Simulation summary

We ran LDA on trigonal ordered Sn1.5Ge0.5C (P3m1, No. 156) and found that its volume of the conventional unit cell (12 atoms) is 231.2 Å³.
When cubic NiCu2 (Fm-3m, No. 225) is calculated with MEAM (force field), the unit cell volume (Z = 4) is 163.1 Å³ and the volume per atom is 13.59 Å³.
We ran PBEsol on TiCo5 (Cmmm) and found that its volume of the conventional unit cell is 131.2 Å³ and its number of formula units Z is 2.
When tetragonal ordered Si0.75Ge0.25 (P-4m2, No. 115) is calculated with GFN1-xTB (tight binding), the unit-cell volume (4 atoms) is 90.20 Å³.
We ran PBEsol on AlVO4 (Cmmm) and found that its volume of the unit cell is 111.5 Å³, its number of atoms in the cell is 12 and its volume per atom is 9.290 Å³.
We ran r2SCAN on rhombohedral Sc3AlO6 (R-3, No. 148) and found that its unit cell volume (hexagonal axes) is 656.4 Å³ and its number of formula units Z is 6.
We ran SevenNet-0 (machine-learned potential) on cubic VCrFeSi (F-43m, No. 216) and found that its unit cell volume (16 atoms) is 182.8 Å³.
We ran PBEsol on Sr2SnO4 (P21/m) and found that its cell volume V (Z = 2) is 246.6 Å³.
When rhombohedral H4GeNCl3 (R3, No. 146) is calculated with SevenNet-0+D3(BJ) (machine-learned potential), the conventional cell volume (hexagonal axes, 27 atoms) is 468.6 Å³ and the volume per atom is 17.35 Å³.
When stumpflite (PtSb) is calculated with r2SCAN, the cell volume V (Z = 2) is 83.53 Å³.
When tetragonal Pt7ZnSi2 (I4/mmm, No. 139) is calculated with r2SCAN, the unit-cell volume (20 atoms) is 304.2 Å³.
We ran PET-OMat-S (machine-learned potential) on AgCd2InSe4 (Cm) and found that its unit cell volume is 471.6 Å³ and its number of atoms in the cell is 16.
We ran r2SCAN+D3(BJ)-ATM on rhombohedral BaSrAuZn (R3m, No. 160) and found that its conventional cell volume (hexagonal axes, Z = 3) is 438.5 Å³.
When orthorhombic ErAlGeO5 (Pbam, No. 55) is calculated with HSE06, the unit-cell volume is 332.8 Å³ and the number of atoms in the cell is 32.
When rhombohedral CrVSe3 (R-3, No. 148) is calculated with r2SCAN+rVV10, the volume of the unit cell (hexagonal axes, Z = 6) is 592.5 Å³.
We ran PET-OMAD-S (machine-learned potential) on cubic La4Se3S (Pm-3m, No. 221) and found that its conventional cell volume is 214.0 Å³ and its number of formula units Z is 1.
When CsAg3O2 (P-3m1) is calculated with PET-OMat-S (machine-learned potential), the cell volume is 165.5 Å³, the number of atoms in the cell is 6 and the volume per atom is 27.58 Å³.
We ran PBEsol on NiPt3Si8 (Pm-3m) and found that its cell volume V (Z = 1) is 182.7 Å³ and its volume per atom is 15.22 Å³.
We ran LDA on tetragonal BaCoNiP2 (I-4m2, No. 119) and found that its cell volume (10 atoms) is 170.1 Å³.
When monoclinic ordered Sn0.125Si0.875 (Cm, No. 8) is calculated with SevenNet-l3i5 (machine-learned potential), the volume of the conventional unit cell (16 atoms) is 352.7 Å³ and the volume per atom is 22.04 Å³.
We ran SevenNet-l3i5 (machine-learned potential) on rhombohedral InGaNSb (R3m, No. 160) and found that its volume of the conventional unit cell (hexagonal axes, 12 atoms) is 270.3 Å³.
When orthorhombic ScCoP (Pnma, No. 62) is calculated with r2SCAN, the volume of the unit cell is 164.2 Å³ and the number of formula units Z is 4.
We ran HSE06 on MnP-type nickel monosilicide (Pnma, No. 62) and found that its conventional cell volume (Z = 4) is 94.37 Å³.
When orthorhombic ZrTiSi4 (Amm2, No. 38) is calculated with PBE, the conventional cell volume is 187.2 Å³ and the number of formula units Z is 2.
We ran HSE06+D3 on monoclinic Sc4S2TeSeCl4 (Cm, No. 8) and found that its unit-cell volume (Z = 2) is 615.1 Å³.
When tetragonal PtBe2 (I4/mmm, No. 139) is calculated with r2SCAN, the unit-cell volume (6 atoms) is 62.46 Å³.
When Al17Mo4S32 (P-4m2) is calculated with r2SCAN, the unit-cell volume is 972.6 Å³ and the number of atoms in the cell is 53.
When orthorhombic AuAl (Pnma, No. 62) is calculated with r2SCAN, the conventional cell volume is 137.8 Å³ and the number of formula units Z is 4.
We ran r2SCAN on Rh2Ag3Zn3 (Pmma) and found that its unit cell volume is 238.2 Å³ and its number of formula units Z is 2.
We ran PBEsol on monoclinic Na4TiVF10 (C2/m, No. 12) and found that its unit cell volume (Z = 2) is 439.8 Å³.
We ran r2SCAN on Mg2Hg3O5 (Imm2) and found that its unit-cell volume (20 atoms) is 294.0 Å³.
We ran r2SCAN+rVV10 on monoclinic Ag3InCl7 (Cm, No. 8) and found that its unit-cell volume (Z = 2) is 556.2 Å³ and its volume per atom is 25.28 Å³.